Calculated properties

compound, space group, functional, remark, result
Li2AgAuP4 (lithium silver gold phosphide), P1, PET-MAD-S 1.6 (machine-learned potential), -, unit-cell volume 145.0 Å³; number of formula units Z 1
InGa5N6 (indium gallium nitride), Cm, r2SCAN, -, cell volume (Z = 2) 290.2 Å³
Ba2MnCrO6 (barium manganese chromium oxide), P4/mmm, CHGNet 0.3.0 (machine-learned potential), not the ground state, cell volume (Z = 1) 129.8 Å³
rock-salt germanium carbide, Fm-3m, RPBE, -, unit-cell volume (8 atoms) 85.18 Å³; volume per atom 10.65 Å³
Hf6Zr2C (hafnium zirconium carbide), P-3m1, r2SCAN, -, volume of the conventional unit cell (9 atoms) 188.3 Å³; volume per atom 20.92 Å³
RbLiZnS2 (rubidium lithium zinc sulfide), I-4m2, LDA, -, volume of the unit cell 199.1 Å³; number of formula units Z 2
CdHgTe2, P3m1, Stillinger-Weber (force field), -, cell volume (4 atoms) 135.4 Å³
CdGdNiGe2 (cadmium gadolinium nickel germanide), F222, HSE06, -, unit cell volume (Z = 4) 372.1 Å³
Hf-Zr-Ti-Al compound HfZr3Ti3Al, P3m1, PBEsol, -, cell volume V (16 atoms) 308.9 Å³; volume per atom 19.31 Å³
Cs2TlAlF6 (cesium thallium aluminum fluoride), Fm-3m, r2SCAN, -, volume of the unit cell (Z = 4) 739.6 Å³
Sn-Al compound SnAl2, Pnnm, r2SCAN, -, conventional cell volume 142.4 Å³; number of formula units Z 2
Li2Cr3NbO8 (lithium chromium niobium oxide), R-3m, MACE-MPA-0 (machine-learned potential), not the ground state, volume of the unit cell (hexagonal axes) 463.8 Å³; number of atoms in the cell 42; volume per atom 11.04 Å³